First-principles data

When CsPbCuF6 (space group Imma) is calculated with r²SCAN, the energy of formation is -2.3 eV/atom.

When BSe (space group P-3m1) is calculated with DFT-LDA (remark: doubtful: it includes the strain energy of another functional's geometry), the energy of formation is -0.1 eV/atom.

We ran r2SCAN+rVV10 on monoclinic Ag₂MnTe₃ (space group C2/c) and found that its energy of formation is -0.2 eV/atom.

We ran r²SCAN on monoclinic MgSnSiO₅ (space group Cc) and found that its energy of formation is -2.6 eV/atom.

When monoclinic C₂ZnN₂Se₂ (space group P2₁/c) is calculated with r2SCAN+D3(BJ), the energy of formation is 0.2 eV/atom.

When tetragonal SrBiSb₂ (space group P4/mmm) is calculated with r2SCAN+rVV10, the energy of formation is -0.5 eV/atom.

When rhombohedral LiIrSSe (space group R3m) is calculated with MS-PBEl, the energy of formation is -0.4 eV/atom.

We ran r²SCAN on CsK2CuO2 (space group Pnnm) and found that its energy of formation is -1.2 eV/atom.